First-principles data

compound & space group & case & observed & theory & remark & formation energy [eV/atom] \\
\hline
K2Ge(OH)6 & R-3, #148 & - & - & r2SCAN meta-GGA & - & -1.44 \\
Mo4N3 & Cmmm, #65 & - & - & DFT (PBEsol) & - & -0.42 \\
Li5BiO & P4/nmm, #129 & - & - & r2SCAN meta-GGA & - & -0.89 \\
La2Pd3CuAs4 & P-4m2, #115 & - & - & r2SCAN meta-GGA & - & -0.94 \\
LuNi4Sn & F-43m, #216 & - & - & r2SCAN meta-GGA & - & -0.36 \\
V2Ir3Ag & P4/mmm, #123 & - & - & DFT (PBEsol) & - & -0.25 \\
K2Np2S5 & Cmce, #64 & - & - & r2SCAN meta-GGA & - & -1.76 \\
hauerite (MnS2) & - & - & formation enthalpy = -223.8 kJ/mol, or -0.7732 eV/atom (hauerite, 298 K) & BEEF-vdW & - & -0.47 \\
MgIr2In2 & Immm & - & - & r2SCAN meta-GGA & - & -0.32 \\
CuHfO3 & P-1 & - & - & r2SCAN meta-GGA & - & -2.53 \\
Ba2Au6InGa & C2/m, #12 & - & - & r2SCAN meta-GGA & - & -0.56 \\
Ta2SbAs & P-6m2, #187 & - & - & r²SCAN+rVV10 & - & -0.31 \\
Ba3Sn4Bi & Cmc2_1, #36 & - & - & r²SCAN+rVV10 & - & -0.75 \\
VW2Se6 & P-31m, #162 & - & - & rVV10 & - & -0.36 \\
TiGe & Cmcm, #63 & - & - & GAM & doubtful: it includes the strain energy of another functional's geometry & -0.48 \\
Rb2Pt4SeS5 & Cm, #8 & - & - & HSE06 hybrid DFT & - & -0.83 \\
TiFe4Zn & F-43m, #216 & - & - & r2SCAN meta-GGA & - & -0.04 \\
Ba3Ti2O7 & I4/mmm & - & - & MACE-MPA-0 (machine-learned potential) & - & -3.15 \\
beta-RuP4 & P-1 & - & - & vdW-DF2 & - & -0.33 \\
Sr2SiO3Cl2 & I4/m, #87 & - & - & r2SCAN meta-GGA & - & -3.13 \\
C13H14ClN & P2_1, #4 & - & - & r²SCAN+rVV10 & - & -0.10 \\
InCl & Fm-3m, #225 & - & InCl (P213): formation enthalpy = -186.2 kJ/mol, or -0.9649 eV/atom (298.15 K) & HSE06 hybrid DFT & - & -0.83 \\
Ir3PtSi4 & P4/mmm, #123 & - & - & MS1 & doubtful: it includes the strain energy of another functional's geometry & -0.21 \\
MnAu8In2 & C2/m, #12 & - & - & r2SCAN meta-GGA & - & -0.14 \\
Mn2NiPdAl4 & Pmmm, #47 & superlattice with a 2 + 2 repeat & - & MACE-MPA-0 (machine-learned potential) & - & -0.53 \\
CaCdHgF6 & Imm2, #44 & - & - & r2SCAN meta-GGA & - & -2.78 \\
CaNi2P2 & P-3m1, #164 & - & - & r2SCAN meta-GGA & - & -0.85 \\
ZrCo4Ge6 & I-42m, #121 & - & - & r²SCAN+rVV10 & - & -0.22 \\
NiMnF6 & R-3, #148 & - & - & r²SCAN+U & - & -2.46 \\
LiZn3Sc2S6 & P3m1 & - & - & r²SCAN+rVV10 & - & -1.51 \\
InGaPBi & P3m1, #156 & - & - & DFT (PBEsol) & - & -0.05 \\
Ti4NbW3Cu4 & I4mm & - & - & r2SCAN meta-GGA & - & -0.11 \\